First-principles data

We ran BEEF-vdW on HfS [I41md] (remark: doubtful: the gap is so narrow that the bands may be crossed or inverted) and found that its calculated smallest direct gap is 0.142 eV.
We ran r2SCAN on BaCdCO3F2 [P6_3/m] (at the lattice parameters of BaZnCO3F2) and found that its calculated smallest direct gap is 4.517 eV.